First-principles data

When LaAuSi2 in Cmcm is calculated with r2SCAN meta-GGA, the La 5d contribution to N(EF) in states per eV per La atom is 0.39, the La 4f contribution to N(EF) in states per eV per La atom is 0.12, the Au 5d contribution to N(EF) in states per eV per Au atom is 0.074 and the Si 3p contribution to N(EF) in states per eV per Si atom is 0.21.
We ran HSE06 hybrid DFT on a neutral Bi monovacancy (VBi) in Bi4Y5Te in I4/m, tetragonal (30-atom cell) and found that its DOS within ~0.4 eV of EF is 0.297 states/eV per atom.
We ran r²SCAN+U+rVV10 shifted to the HSE06 gap on chromium(IV) fluoride (CrF4) in C2/c, monoclinic and found that its refractive index along the c axis at 589 nm is 1.63, its index of refraction for b-polarized light (589 nm) is 1.80 and its refractive index n at 589 nm for polarisation normal to (100) is 1.83.
We ran r²SCAN+U on a neutral O monovacancy (VO) in Ti6Sr2O13 in C2/m, monoclinic (site 2a at 0 0 0, O-rich) and found that its variation of the total magnetic moment is 0.0 μB.
We ran r2SCAN meta-GGA on BiSnPd2 in Pbcm, orthorhombic and found that its minimum palladium–tin bond distance d_min is 2.72 Å and its minimum palladium–bismuth bond distance d_min is 2.82 Å.
When yttrium monocarbide (YC) in C2/m, monoclinic is calculated with optB86b-vdW, the heat of formation is -0.34 eV/atom.
When the amorphous Si2Ta2O9–Ge interface is calculated with dielectric-dependent PBE0 (remark: a learned potential made the glass; this method failed its lab check), the calculated gate dielectric bandgap is 6.757 eV.
When corundum-type Nb2Mg4O9 is calculated with r2SCAN meta-GGA, the incompressibility is 160 GPa.
When Cd5SSe4 in I-4m2, tetragonal is calculated with DFT (PBEsol), the elastic stiffness constant C13 is 47.68 GPa, the elastic stiffness constant C33 is 64.79 GPa, the elastic stiffness constant C44 is 22.87 GPa, the Poisson's ratio (Voigt–Reuss–Hill average) is 0.366, the longitudinal sound velocity vl (polycrystalline) is 3.686 km s⁻¹ and the transverse wave speed cT in a polycrystalline solid is 1.694 km s⁻¹.
We ran r²SCAN+D3 on amorphous Ge15Si12Ga5Te68 (remark: a learned potential made the glass) and found that its formation energy per atom is 0.007 eV/atom.
When α-Li3V2P3O12 is calculated with r²SCAN+U, the hole effective density of states (Nv) at 300 K is 5.9e+20 cm^-3, the spacing between the uppermost valence band and the next one of like spin is 0.00 eV and the absolute energy difference between the majority- and minority-spin VBMs is 1.83 eV.
We ran mBJ on molybdenum(IV) sulfide (MoS2) in P-6m2, hexagonal and found that its median of the energy distribution of optical transitions is 4.130 eV.
We ran r2SCAN meta-GGA on lithium hexafluoroplumbate(IV) (Li2PbF6) in P-31m, trigonal and found that its volume is 11.2 A^3/atom.
When a Ta(100) [Im-3m]/ZrC(100) [Fm-3m] stack is calculated with r²SCAN+rVV10, the work of separation is 4.85 J/m^2, the shortest nearest-neighbour distance across the interface is 2.12 Å and the work function of the film minus that of the substrate is -0.118 eV.
When CuAu-ordered AlGaN2 in P-4m2, tetragonal is calculated with WC, the calculated minimum direct energy gap is 2.876 eV.
We ran r2SCAN meta-GGA on YSr2O3 in P-3m1, trigonal (P3m1 order with 17% unlike pairs) and found that its heat of formation is -2.98 eV/atom.
When an Ag(111) [Fm-3m]/Li2PdO2(011) [Immm] stack is calculated with r²SCAN+rVV10 (remark: this method failed a lab check: work of separation), the work of separation is 0.802 J/m^2.
We ran r2SCAN meta-GGA on FeCuLa2O6 in R-3, rhombohedral and found that its magnetic ordering (Curie) temperature is 756 K, its molecular-field ordering temperature is 974 K, its Weiss temperature is -439 K, its spin wave (SW) bandwidth WSW is 481 meV, its spin-wave stiffness is 1140 meV Å² and its micromagnetic exchange constant is 12 pJ/m.
When Pb27CrSn8Te36 in Amm2 is calculated with r²SCAN+rVV10, the incompressibility is 41 GPa.
We ran r2SCAN meta-GGA on Zr2Ge3 in Pmmn, orthorhombic and found that its rigidity modulus is 75 GPa and its modulus of elasticity is 187 GPa.
We ran r2SCAN meta-GGA on Nd2CuS2O14Te2 in P-1, triclinic (at 600 K) and found that its frequency at 50% cumulative lattice thermal conductivity is 43 cm⁻¹.
When CaCs2Te2 in Ibam, orthorhombic is calculated with r2SCAN meta-GGA, the minimum optical phonon frequency ω_min at the Γ point (imaginary modes negative) is 32.76 cm⁻¹, the ε∞ (isotropic average) is 3.624 and the direction-averaged n(0) is 1.904.
We ran HSE06 hybrid DFT on Ag4AuHf in F-43m, cubic and found that its calculated band gap is 0.00 eV.
When PbMnTeO6 in P312, trigonal is calculated with PBEsol+DMFT (remark: not the ground state), the largest lasting magnetic moment of any d shell in the paramagnetic regime is 2.964 μB and the maximum instantaneous local moment of a d shell is 3.163 μB.
When the (001) surface of Ca13Pb2Ti15Tc2O48 in P1 is calculated with r2SCAN meta-GGA, the surface formation energy is 1.12 J/m^2.
When Zn2KCsP2 in P-3m1, trigonal (on the lattice of CsKZn2As2) is calculated with PET-OMat-S (machine-learned potential), the elastic stiffness constant C44 is 12.52 GPa, the Poisson's ratio (Voigt–Reuss–Hill average) is 0.134, the longitudinal sound velocity vl (polycrystalline) is 3.711 km s⁻¹, the transverse wave speed cT in a polycrystalline solid is 2.412 km s⁻¹ and the Debye temperature from elastic constants is 254.4 K.
We ran rev-vdW-DF2 on Sn3CuO4 in I4mm, tetragonal (remark: doubtful: the cell and its end members may not have kept one structure) and found that its alloy formation enthalpy from the P4/nmm parent compounds SnO and CuO is 29.02 meV per atom.
When TiMn in Pm-3m (no spin) is calculated with r2SCAN meta-GGA, the heat of formation is -0.03 eV/atom.
When ZnFe4Nb in F-43m, cubic is calculated with r2SCAN meta-GGA, the DOS at the Fermi level is 0.41 per eV per atom.
We ran DFT (PBEsol) on the (10-11) surface plane of tin ditelluride (SnTe2) in P-3m1, trigonal (9.3 Å film) and found that its E_vac − EF is 4.79 eV.
When MnNa4O4 in P-1, triclinic is calculated with r²SCAN+U, the electron effective mass is 3.30 m0.
We ran r²SCAN+U on Mn2NiNa2O6 in C2/m, monoclinic and found that its minimum manganese–oxygen bond distance d_min is 1.91 Å, its minimum nickel–oxygen bond distance d_min is 2.03 Å and its minimum sodium–oxygen bond distance d_min is 2.34 Å.